{"formula": "Fe₇CoMnNi₅", "sg": "P4mm", "xc": "DFT-PBEsol", "remark": "doubtful; another spin order may be lower", "net moment per formula unit [μB]": 18.48}
{"formula": "W₇Ge₃", "sg": "P4/nmm", "xc": "DFT (r2SCAN)", "total spin moment [μB per formula unit]": 0.00}
{"formula": "ThHfN₂Te", "sg": "I4mm", "xc": "hybrid DFT (HSE06)", "magnetic moment [μB per formula unit]": 0.00}
{"formula": "Sn₃Ge₅", "sg": "P1̄", "xc": "DFT (r2SCAN)", "M_tot per f.u. [Bohr magnetons]": 0.00}
{"formula": "LaFeO₃ (lanthanum ferrite)", "sg": "Pm3̄m", "xc": "DFT-PBEsol", "remark": "another spin order may be lower", "net magnetic moment [μB/formula unit]": 2.72}
{"formula": "Na₂LiTaNb₂O₆", "sg": "R3m", "xc": "DFT (r2SCAN)", "total magnetic moment [μB/formula unit]": 0.00}
{"formula": "TiFe₂In", "sg": "Fm3̄m", "xc": "DFT-PBEsol", "magnetic moment per formula unit [μB]": 0.90}
{"formula": "InSnS₃", "sg": "P3̄1m", "xc": "r2SCAN+rVV10", "magnetic moment [μB/formula unit]": 0.00}
{"formula": "CoCl₂ (cobalt chloride)", "sg": "Pnnm", "xc": "r2SCAN+rVV10", "M_tot per f.u. [Bohr magnetons]": 0.00}
{"formula": "NbFe2Ni5", "sg": "I4/mmm", "xc": "SCAN+rVV10", "remark": "another spin order may be lower", "total spin moment [μB per formula unit]": 6.58}
{"formula": "CoIn", "sg": "C2/m", "xc": "AM05", "remark": "another spin order may be lower", "net moment [μB/formula unit]": 1.08}
{"formula": "NOF (nitrosyl fluoride)", "sg": "Pmn2₁", "xc": "rev-vdW-DF2", "net magnetic moment [μB per formula unit]": 0.00}